DFT results

r2SCAN gives rocksalt PbS a volume of the conventional unit cell of 211.5 Å³, a number of formula units Z of 4 and a volume per atom of 26.44 Å³. PET-OMAD-S (machine-learned potential) gives Al$_4$P$_2$NSb [No. 25] a cell volume (Z = 1) of 150.0 Å³ and a volume per atom of 18.75 Å³. r2SCAN+U+rVV10 predicts that TlMgFeCl$_5$ [No. 15] has a unit cell volume (32 atoms) of 820.8 Å³ and a volume per atom of 25.65 Å³. PBEsol predicts that VHf$_2$TaO$_8$ [No. 35] has a cell volume of 279.5 Å³ and a number of formula units Z of 2. MACE-MPA-0 (machine-learned potential) predicts that Na$_2$BeGeCl$_6$ [No. 146] has a conventional cell volume (hexagonal axes) of 812.0 Å³ and a number of atoms in the cell of 30. PBE predicts that ZrV$_2$N$_2$ [No. 166] has a cell volume V (hexagonal axes) of 169.7 Å³, a number of atoms in the cell of 15 and a volume per atom of 11.31 Å³. MACE-MPA-0 (machine-learned potential) gives MgCdZn2O4 [P3m1] a cell volume V of 107.1 Å³ and a number of atoms in the cell of 8. r2SCANh predicts that CdTiO$_3$ [No. 62] has a unit-cell volume (Z = 4) of 217.6 Å³ and a volume per atom of 10.88 Å³. PBEsol gives CrIr [No. 65] a unit cell volume (8 atoms) of 101.6 Å³. r2SCAN gives MgTeO$_4$ [No. 60] a cell volume V of 271.7 Å³, a number of atoms in the cell of 24 and a volume per atom of 11.32 Å³. r2SCAN gives Pd2CuSn2 [P-3m1] a cell volume (Z = 1) of 91.98 Å³. revPBE+D3 gives L12 TmPt$_3$ a unit cell volume (Z = 1) of 65.00 Å³.